DFT results

Formula	Space group	System	Theory	Result
Zn5S2SeTe2	Cm	-1% biaxial strain in the (001) plane	Stillinger-Weber (force field)	energy relative to the unstrained cell 2.035 meV/atom; mean in-plane stress, positive in tension -1.387 GPa
zinc blende CdSe	F-43m, No. 216	(111) plane strained biaxially by -1.5%	DFT-PBEsol	energy relative to the unstrained cell 3.668 meV/atom; mean in-plane stress, positive in tension -1.312 GPa
In7Sn2	P-31m, No. 162	biaxially strained by +1.6% in the (11-20) plane, cell otherwise fixed	HSE12s	energy relative to the unstrained cell 3.887 meV/atom; mean in-plane stress, positive in tension 1.422 GPa
Co3NiPt	R3m, No. 160	uniaxial [010] strain of +1.5%	EAM (force field)	energy relative to the unstrained cell 1.173 meV/atom; uniaxial stress, positive in tension 2.089 GPa